Simulation summary

Within r2SCAN, As<sub>2</sub>ZrO<sub>5</sub> (space group Cmc2<sub>1</sub>) is found to have a cell volume (Z = 4) of 482.6 Å³.
Within BLYP, Ca<sub>2</sub>Al<sub>3</sub> (space group Immm) is found to have a cell volume (Z = 2) of 254.8 Å³.
Pd<sub>8</sub>AgAu<sub>2</sub> (space group C2/m) was studied in r2SCAN, where its cell volume (22 atoms) equals 343.0 Å³.
Within r2SCAN+SOC, K<sub>2</sub>SnH<sub>6</sub> (space group P-3m1) is found to have a cell volume (Z = 1) of 128.8 Å³ and a volume per atom of 14.31 Å³.
Within r2SCAN+rVV10, TlLaSe<sub>2</sub> (space group R-3m) is found to have a cell volume (hexagonal axes, 12 atoms) of 380.3 Å³ and a volume per atom of 31.69 Å³.
Within PBEsol, Fe3C (space group R-3c) is found to have a cell volume (hexagonal axes, Z = 6) of 230.6 Å³.
ZnAg (space group Fd-3m) was studied in optPBE-vdW, where its cell volume equals 535.3 Å³ and its number of atoms in the cell equals 32.
In5GaP5As (space group P3m1) was studied in PBEsol, where its cell volume (Z = 1) equals 299.3 Å³ and its volume per atom equals 24.94 Å³.
CsY<sub>2</sub>TlSe<sub>4</sub> (space group P-6m2) was studied in r2SCAN, where its cell volume (Z = 1) equals 246.6 Å³.
ordered In<sub>0.25</sub>Al<sub>0.75</sub>N (space group Pmn2<sub>1</sub>) was studied in r2SCAN+rVV10, where its cell volume (16 atoms) equals 183.5 Å³.
Within LDA, Sn<sub>3</sub>Ge<sub>2</sub>Si (space group P3m1) is found to have a cell volume of 160.6 Å³ and a number of formula units Z of 1.
Ti2CuAl3 (space group P63/mmc) was studied in HSE06 (remark: doubtful), where its cell volume (12 atoms) equals 181.8 Å³.
Within r2SCAN, ScZrAs<sub>2</sub> (space group R-3m) is found to have a cell volume (hexagonal axes) of 244.1 Å³ and a number of atoms in the cell of 12.
Sc<sub>2</sub>BiSbSe<sub>6</sub> (space group Cm) was studied in r2SCAN+D3(BJ), where its cell volume (Z = 2) equals 517.3 Å³.
Li2HgBr4 (space group Pmn21) was studied in r2SCAN+rVV10, where its cell volume equals 391.9 Å³ and its number of atoms in the cell equals 14.
Within PBEsol, LaYO<sub>3</sub> (space group P-3m1) is found to have a cell volume (10 atoms) of 146.0 Å³.
Within PBE+D3(BJ), SnO2 (space group P3221) is found to have a cell volume of 143.1 Å³ and a number of atoms in the cell of 9.
Within PBEsol, Bi<sub>3</sub>SbSeTe<sub>5</sub> (space group Cm) is found to have a cell volume (Z = 2) of 659.3 Å³.
Within PET-MAD-S 1.6 (machine-learned potential), WGe<sub>2</sub> (space group I4/mmm) is found to have a cell volume of 90.17 Å³ and a number of formula units Z of 2.
ScTiN (space group Pnma) was studied in r2SCAN, where its cell volume equals 171.2 Å³ and its number of atoms in the cell equals 12.
Within r2SCAN+D3(BJ), TaNbS<sub>4</sub> (space group P1) is found to have a cell volume of 466.2 Å³ and a number of formula units Z of 4.
orthorhombic CaHfO<sub>3</sub> was studied in r2SCAN+rVV10, where its cell volume equals 251.8 Å³ and its number of formula units Z equals 4.
Sr<sub>4</sub>SnGeO<sub>8</sub> (space group Cmmm) was studied in r2SCAN, where its cell volume equals 389.6 Å³ and its number of formula units Z equals 2.
Sr<sub>4</sub>SeTe<sub>3</sub> (space group Cmmm) was studied in r2SCAN, where its cell volume equals 575.4 Å³ and its number of formula units Z equals 2.